* orthorhombic iron tetraphosphide (FeP4) (space group C222_1): r2SCAN+rVV10 unit-cell volume (Z = 4) 279.4 Å³
* monoclinic Ca3Rh (space group C2/m): vdW-DF-cx unit-cell volume 520.2 Å³, number of formula units Z 4
* monoclinic PbCd2ZnSe4 (space group Cm): HSE06 unit-cell volume (Z = 2) 467.2 Å³
* trigonal AlGeO3 (space group P-31m): r²SCAN unit-cell volume 116.5 Å³, number of formula units Z 2
* Zr2CAs (space group P63/mmc): r²SCAN unit-cell volume (Z = 4) 263.7 Å³, volume per atom 16.48 Å³
* As9S7 (space group P1): r2SCAN+rVV10 unit-cell volume (32 atoms) 813.1 Å³
* monoclinic Ca8NiAu2 (space group C2/m): r²SCAN unit-cell volume 711.7 Å³, number of atoms in the cell 22, volume per atom 32.35 Å³
* CsPbBr2Cl (space group P4/mmm): PBEsol unit-cell volume 194.7 Å³, number of formula units Z 1
* cubic RbSrBi6 (space group Fm-3m): r2SCAN+rVV10 unit-cell volume 1027 Å³, number of atoms in the cell 32, volume per atom 32.09 Å³
* Ba2AlTaO6 (space group Fm-3m): PBEsol unit-cell volume 500.7 Å³, number of atoms in the cell 40
* trigonal SrCeNi2P2 (space group P-3m1): r²SCAN unit-cell volume (6 atoms) 112.6 Å³, volume per atom 18.76 Å³
* hexagonal Re2C (space group P6_3/mmc): vdW-DF2 unit-cell volume 74.58 Å³, number of atoms in the cell 6, volume per atom 12.43 Å³
* cubic MgHf3N4 (space group Pm-3m): LDA unit-cell volume 86.92 Å³, number of formula units Z 1, volume per atom 10.86 Å³
* triclinic MnH3P2O8 (space group P-1): r2SCAN+U+rVV10 unit-cell volume 155.7 Å³, number of formula units Z 1, volume per atom 11.12 Å³
* triclinic Li5Fe3F12 (space group P1): r2SCAN+U unit-cell volume (Z = 1) 209.0 Å³
* tetragonal InAl4N2As3 (space group I-4m2): vdW-DF3-opt2 unit-cell volume 357.6 Å³, number of formula units Z 2
* tetragonal indium vanadate (InVO4) (space group I4_1/a): PBEsol unit-cell volume (24 atoms) 262.1 Å³, volume per atom 10.92 Å³
* tetragonal Ag7Al (space group I4/mmm): EAM (force field) unit-cell volume (Z = 2) 271.8 Å³
* rhombohedral CdZnS2 (space group R3m): PET-OMat-S (machine-learned potential) unit-cell volume (hexagonal axes) 277.1 Å³, number of formula units Z 3, volume per atom 23.09 Å³
* rhombohedral BiRhO3 (space group R3c): r²SCAN unit-cell volume (hexagonal axes, 30 atoms) 371.4 Å³
* rock-salt chromium nitride: r²SCAN unit-cell volume (8 atoms) 71.04 Å³
* tetragonal NbGeAs (space group I4mm): PET-OMat-S (machine-learned potential) unit-cell volume (Z = 2) 100.6 Å³, volume per atom 16.76 Å³
* tetragonal Al5InN6 (space group P4/mmm): PBEsol unit-cell volume (12 atoms) 110.0 Å³
* monoclinic Mn3O5 (space group C2/m): r2SCAN+U unit-cell volume 181.3 Å³, number of atoms in the cell 16
* Li2BaSiS4 (space group I-42m): PBEsol unit-cell volume 340.1 Å³, number of formula units Z 2
* ZrVNb2N4 (space group P3m1): r²SCAN unit-cell volume (8 atoms) 83.66 Å³, volume per atom 10.46 Å³
* MgTeO (space group R3): MACE-MPA-0 (machine-learned potential) unit-cell volume (hexagonal axes, Z = 12) 642.1 Å³
* TaNbWRu3 (space group P4mm): PBEsol unit-cell volume (Z = 1) 91.52 Å³
* orthorhombic TbMnCrO6 (space group Cmcm): r2SCAN+U unit-cell volume 402.5 Å³, number of atoms in the cell 36, volume per atom 11.18 Å³
* Hf4Cu11Ni (space group Cm): PET-OMat-S (machine-learned potential) unit-cell volume (32 atoms) 449.2 Å³
* monoclinic KAu3S2 (space group C2/m): PET-MAD-S 1.6+D3(BJ) (machine-learned potential) (remark: doubtful: it relaxed to a cell whose proportions differ from the given one's by over 8%) unit-cell volume 576.0 Å³, number of formula units Z 4
* tetragonal silver aluminum telluride (AgAlTe2) (space group I-42d): RPBE unit-cell volume (16 atoms) 523.0 Å³